Computed values

We ran r2SCAN+rVV10 on RbUZrTe5 (Pmma) and found that its net magnetization is 0.00 μB/atom.